Formula	Symmetry	Theory	Remark	Result
AuCu6Ga	Amm2	GGA-PBEsol	-	volume of the unit cell (Z = 2) 199.8 Å³; volume per atom 12.49 Å³
FeCaSiO4	Pnma, No. 62	PBE+U	-	unit-cell volume 360.4 Å³; number of formula units Z 4
strontium carbide (SrC2)	P4_2/mnm, No. 136	rVV10	-	conventional cell volume 123.1 Å³; number of atoms in the cell 6
Nb5Ga2C3	R-3m	MACE-MPA-0 (machine-learned potential)	-	unit cell volume (hexagonal axes) 422.1 Å³; number of atoms in the cell 30
Sn2Mo	I4/mcm, No. 140	rSCAN	-	volume of the unit cell (Z = 4) 248.6 Å³
HfSc2SrO6	Imm2, No. 44	GGA-PBEsol	-	unit cell volume 249.9 Å³; number of formula units Z 2
Zr3SiP	Cmcm, No. 63	GGA-PBEsol	-	cell volume (20 atoms) 383.8 Å³
CoNiB	Ima2	SevenNet-l3i5 (machine-learned potential)	-	volume of the unit cell (Z = 4) 104.2 Å³; volume per atom 8.684 Å³
CrGaO3	C2/c, No. 15	r²SCAN	-	volume of the conventional unit cell 420.4 Å³; number of formula units Z 8; volume per atom 10.51 Å³
AlB3N4	Cm, No. 8	GFN1-xTB (tight binding)	doubtful: it relaxed to a cell whose proportions differ from the given one's by over 8%	cell volume V 150.8 Å³; number of formula units Z 2
Ga4ZnAs4S	R3m, No. 160	GGA-PBEsol	-	unit cell volume (hexagonal axes, 30 atoms) 661.2 Å³
TiZrHf2Se8	C2/m, No. 12	vdW-DF-cx	-	unit cell volume (24 atoms) 595.9 Å³